C2H4N2O4 in P-1, #2 | r2SCAN+rVV10 shifted to the HSE06 gap | refractive index at 589 nm (at 41° from b) 1.40 | refractive index at 589 nm (at 19° from c) 1.73 | refractive index at 589 nm (at 50° from a) 1.76
η-uranium trioxide | r2SCAN shifted to the HSE06 gap | refractive index at 589 nm (along a) 2.36 | refractive index at 589 nm (along b) 2.44 | refractive index at 589 nm (along c) 2.32
MgUI6 in P-31m | r2SCAN+rVV10 shifted to the HSE06 gap | refractive index at 589 nm (across c) 2.12 | refractive index at 589 nm (along c) 2.19
K2Se2Zn in Ibam, #72 | r2SCAN+rVV10 shifted to the HSE06 gap | refractive index at 589 nm (along a) 2.12 | refractive index at 589 nm (along b) 2.13 | refractive index at 589 nm (along c) 2.21
LiCuNb2O6 in R3 | r2SCAN shifted to the HSE06 gap | refractive index at 589 nm (across c) 2.79 | refractive index at 589 nm (along c) 2.55
double perovskite IrNaNd2O6 | r2SCAN shifted to the HSE06 gap | refractive index at 589 nm (at 12° from c) 2.15 | refractive index at 589 nm (at 21° from a) 2.24 | refractive index at 589 nm (along b) 2.80
Cl2Cu3H6O6Zn in R-3m, #166 | r2SCAN shifted to the HSE06 gap | refractive index at 589 nm (across c) 1.86 | refractive index at 589 nm (along c) 1.77
rhodium trifluoride in Cmc2_1, #36 | r2SCAN shifted to the HSE06 gap | refractive index at 589 nm (along a) 2.27 | refractive index at 589 nm (along b) 2.28 | refractive index at 589 nm (along c) 2.30
F4LiZn in P2_1/c, #14 | r2SCAN shifted to the HSE06 gap | refractive index at 589 nm (along c) 2.41 | refractive index at 589 nm (along b) 2.60 | refractive index at 589 nm (perpendicular to the bc plane) 3.07
RhGeSbO6 in P-31c | r2SCAN shifted to the HSE06 gap | refractive index at 589 nm (across c) 2.33 | refractive index at 589 nm (along c) 2.30
Ba2S7Si2Zn in C2/c, #15 | r2SCAN+rVV10 shifted to the HSE06 gap | refractive index at 589 nm (at 34° from a) 2.21 | refractive index at 589 nm (at 11° from c) 2.23 | refractive index at 589 nm (along b) 2.24
alpha-BaO8P2Ti | r2SCAN shifted to the HSE06 gap | refractive index at 589 nm (at 24° from c) 1.79 | refractive index at 589 nm (along b) 1.80 | refractive index at 589 nm (at 28° from a) 1.86
FeO4RhZn in Imma, #74 | r2SCAN+U shifted to the HSE06 gap | refractive index at 589 nm (along a) 2.47 | refractive index at 589 nm (along b) 2.51 | refractive index at 589 nm (along c) 2.46
BaCsNp2O7 in P4/mmm, #123 | r2SCAN shifted to the HSE06 gap | refractive index at 589 nm (across c) 2.49 | refractive index at 589 nm (along c) 2.10
NaPaSSe2 in Cmcm, #63 | r2SCAN+rVV10 shifted to the HSE06 gap | refractive index at 589 nm (along a) 3.31 | refractive index at 589 nm (along b) 2.77 | refractive index at 589 nm (along c) 3.15
K4La3NpSe8 in R-3m, #166 | r2SCAN+rVV10 shifted to the HSE06 gap | refractive index at 589 nm (across c) 2.60 | refractive index at 589 nm (along c) 2.23
CuPuBr6 in C2/m | r2SCAN+rVV10 shifted to the HSE06 gap | refractive index at 589 nm (along b) 2.41 | refractive index at 589 nm (at 56° from c) 2.63 | refractive index at 589 nm (at 34° from a) 3.17
SrLaCuTe3 in Cmcm | r2SCAN+rVV10 shifted to the HSE06 gap | refractive index at 589 nm (along a) 3.25 | refractive index at 589 nm (along b) 3.29 | refractive index at 589 nm (along c) 3.31
cobalt(II) fluorosulfate in P-3, #147 | r2SCAN+U+rVV10 shifted to the HSE06 gap | refractive index at 589 nm (across c) 1.60 | refractive index at 589 nm (along c) 1.53
AgPS2 in R-3, #148 | r2SCAN shifted to the HSE06 gap | refractive index at 589 nm (across c) 2.96 | refractive index at 589 nm (along c) 2.53
CuVO4 in Imma | r2SCAN+rVV10 shifted to the HSE06 gap | refractive index at 589 nm (along a) 3.43 | refractive index at 589 nm (along b) 3.36 | refractive index at 589 nm (along c) 2.17
NaLiSn2Br6 in R3 | r2SCAN+rVV10 shifted to the HSE06 gap | refractive index at 589 nm (across c) 2.23 | refractive index at 589 nm (along c) 2.20
NaCm(SeO4)2 in P-1, #2 | r2SCAN shifted to the HSE06 gap | refractive index at 589 nm (at 21° from c) 1.76 | refractive index at 589 nm (at 8° from b) 1.76 | refractive index at 589 nm (at 16° from a) 1.81
RbNaFeCl4 in P21 | r2SCAN+U+rVV10 shifted to the HSE06 gap | refractive index at 589 nm (at 12° from c) 1.67 | refractive index at 589 nm (along b) 1.68 | refractive index at 589 nm (at 30° from a) 1.68